{"formula": "NaCuIn₂Te₄", "sg": "I4̄2m", "case": "element: Cu", "xc": "r2SCAN+rVV10, harmonic", "upper-to-lower edge frequency ratio of the lowest phonon band gap (r2SCAN, 1 if no gap)": 1.09, "DFT-r2SCAN zero point energy [meV per atom]": 21.6, "r²SCAN-calculated S_vib at 298 K [J/(mol K)]": 357.6, "average vibrational frequency of Cu (r2SCAN) [1/cm]": 120, "average force constant of the Cu atoms from the r2SCAN meta-GGA [N/m]": 63, "square root of the one-axis MSD of copper atoms at 0 K calculated with the r²SCAN functional [Å]": 0.0563}
{"formula": "Sc2Rh3Ga", "sg": "P-3m1", "xc": "PBEsol+DMFT", "electronic specific heat coefficient C_el/T [mJ/(mol K²)]": 1.746}
{"formula": "Ti₂PtGa₃", "sg": "P6₃/mmc", "xc": "r²SCAN", "E_hull [meV per atom]": 67, "cohesive energy [eV atom⁻¹]": 4.56, "N(E_F) [per eV per atom]": 0.35, "bare Sommerfeld coefficient [mJ/(mol K²)]": 4.98, "density [g cm⁻³]": 8.94, "formation energy per atom including spin-orbit coupling [eV atom⁻¹]": -0.624}
{"formula": "spinel zinc indate (ZnIn2O4)", "xc": "r2SCAN, harmonic, at constant volume", "harmonic heat capacity at 298 K by r2SCAN [J/(mol K)]": 140.0}
{"formula": "TaRhIrPt", "sg": "Pmmm", "xc": "r²SCAN", "E_hull [meV per atom]": 26, "cohesive energy [eV atom⁻¹]": 7.27, "N(E_F) [per eV per atom]": 0.61, "bare Sommerfeld coefficient [mJ/(mol K²)]": 5.72, "density [g cm⁻³]": 18.68, "formation energy per atom including spin-orbit coupling [eV atom⁻¹]": -0.713}
{"formula": "Cu₄P₃Se₄", "sg": "P1̄", "xc": "r²SCAN", "entropy of lattice vibrations at 50 K [J/(mol K)]": 58, "entropy of lattice vibrations at 100 K [J/(mol K)]": 147, "entropy of lattice vibrations at 200 K [J/(mol K)]": 286, "entropy of lattice vibrations at 298 K [J/(mol K)]": 382, "entropy of lattice vibrations at 600 K [J/(mol K)]": 564, "entropy of lattice vibrations at 1000 K [J/(mol K)]": 703}
{"formula": "Ir₃TiAl₄", "sg": "P2/m", "xc": "PBEsol+DMFT", "electronic specific heat coefficient C_el/T [mJ/(mol K²)]": 9.224}
{"formula": "SnSi7", "sg": "Pmm2", "xc": "GGA-PBEsol", "lowest ω_opt(Γ) (< 0 if imaginary) [1/cm]": 74.64, "mean coefficient of linear thermal expansion at T = 300 K [×10⁻⁶ K⁻¹]": 2.774, "mean Gruneisen parameter ⟨γ⟩ (300 K)": 0.441, "constant-pressure heat capacity (Cp) at 300 K [J/(mol K)]": 165.44, "S(298.15 K) [J/(mol K)]": 180.72}